Simulation summary

1. amorphous HfO$_2$–SiO$_2$–La$_2$O$_3$–TiO$_2$ (57.1 mol% HfO$_2$, 25.4 mol% SiO$_2$, 5.8 mol% La$_2$O$_3$, 11.6 mol% TiO$_2$): r²SCAN+rVV10 (remark: a learned potential made the glass) vibrational entropy at 300 K 2.31 k_B per atom, zero-point energy 75.6 meV/atom
2. PdSe [R$\bar{3}$m]: PBEsol+DMFT electronic heat capacity coefficient γ 2.574 mJ/(mol K²)